- Fm-3m Xe(100) on P-3m1 Mg3Sb2(10-11): r2SCAN+rVV10 with HSE06 band edges valence offset (film less substrate) -4.72 eV, conduction offset (film less substrate) 1.73 eV
- CaO (110)/Cu (111) interface: r2SCAN+rVV10 (remark: this method failed a lab check: a work of adhesion's change between two substrates) work of separation 1.35 J/m², work of adhesion (at most twice the metal's surface energy) 1.35 J/m², contact angle 106 degrees
- triclinic C$_4$H$_{16}$N$_{10}$O$_6$S (P$\bar{1}$, no. 2): r2SCAN+rVV10 electrons per atom (filled shells, N 2p) 3.7, band centre from the valence band top (filled shells, N 2p) -5.96 eV, electrons per atom (filled shells, S 3p) 1.2, band centre from the valence band top (filled shells, S 3p) -7.38 eV
- CaCl2·6H2O (P321), (0001) surface, ending in Cl over 3 H, from the bulk band edges: r2SCAN+rVV10 surface ionization energy 8.55 eV
- Rb2SbCl3F2 (P-1): r2SCAN+rVV10 elastic constant (C44) 13.2 GPa, elastic constant (C55) 12.0 GPa, elastic constant (C66) 8.1 GPa, elastic constant (C14) -0.5 GPa, elastic constant (C15) 1.1 GPa, elastic constant (C16) 1.2 GPa
- Pr3Mn2Sb3O14 (R-3m): r2SCAN+U elastic constant (C11) 280 GPa, elastic constant (C12) 105 GPa, elastic constant (C13) 114 GPa, elastic constant (C33) 280 GPa, elastic constant (C44) 92.4 GPa, elastic constant (C14) 7.4 GPa
- tetragonal Cu$_3$PdLa$_2$As$_4$ (P$\bar{4}$m2, no. 115): r²SCAN absorption of a small sphere in water (400 to 700 nm) 15 μm²/μm³, absorption of a small sphere in water (700 to 1350 nm) 5.9 μm²/μm³
- BaGa2O4 (Cmc21): GW (G₀W₀@r2SCAN) calculated band gap 5.77 eV